Computed values

1. cubic Zn6TiO8 [Fm-3m], uniaxial strain ε = -0.75% along [111]: r²SCAN+D3(BJ)-ATM ⟨ε_∞⟩ 4.701, long-wavelength index of refraction (isotropic average) 2.168, signed birefringence (n_ε − n_ω) -0.008
2. Be(10-10) [P6_3/mmc]/Si3Ge(112) [P-4m2] [diamond structure (110)], coincidence cell 3: r²SCAN+rVV10 with HSE06 band edges (remark: this method failed a lab check: a barrier's change between two metals on one substrate) n-SBH 0.543 eV, p-SBH 0.282 eV
3. orthorhombic Sr3O2F [Cmcm]: r2SCAN V/N 22.8 A^3/atom
4. Mg4RhCu [P4/mmm]: SevenNet-l3i5 (machine-learned potential) V/N 17.3 A^3/atom
5. half-Heusler NbIrGe [F-43m]: HSE06 + spin-orbit coupling thermoelectric power of the undoped crystal at 900 K -316 μV K⁻¹
6. orthorhombic V3B4 [Immm]: phonons alone in r²SCAN, at 300 K r2SCAN electron mean free path at room temperature, including any spin-orbit correction 9.8 nm, r2SCAN electron-phonon resistivity at room temperature, SOC-corrected where applicable 10.17 μΩ·cm
7. tetragonal Ir2ZrAl [I4/mmm]: r2SCAN DOS at E_F 0.20 per eV per atom
8. trigonal barium metatantalate [P-31m], N atom occupying an O lattice site, Δμ at the growth limit of lowest defect ΔH_f: r²SCAN with HSE06 band edges (remark: further charges may be stable) E_f(q = +1, E_F = E_VBM) 0.92 eV, E_f(q = 0, E_F = E_VBM) 2.70 eV, E_f(q = -1, E_F = E_VBM) 4.47 eV
9. BiOBr(001) [P4/nmm]/ZnS(110) [F-43m] interface: r²SCAN+rVV10 W_sep 0.185 J m⁻², shortest interatomic distance across the interface 3.47 Å, interface dipole 0.0292 eV
10. CeCoCl6 [P-1]: r²SCAN+U+rVV10 shifted to the HSE06 gap calculated energy difference ΔE (absorption onset minus band gap) 0.12 eV, optical absorption edge at 10 μm⁻¹ (direct transitions only) 3.01 eV, linear absorption coefficient (direct transitions, 589 nm) 0.00 per μm, ideal solar cell efficiency for a 0.5 μm thick absorber with direct absorption only 8.6 %
11. tetragonal Ba2HfMoO6 [I4/mmm]: r²SCAN+U u_rms,∥c(O, 298 K) 0.084 Å, rms thermal displacement of O atoms normal to the c axis at 298 K 0.085 Å
12. hexagonal ErPdAl: r2SCAN plasma frequency along the a axis 3.8 eV, plasma frequency ω_p along c 5.7 eV